Sr3RbAsSe2 (P4/mmm) | AM05 | conventional cell volume: 254.5 Å³ | number of atoms in the cell: 7 | volume per atom: 36.35 Å³
GePb3C3Sn (Cm) | GGA-PBEsol | conventional cell volume: 326.0 Å³ | number of formula units Z: 2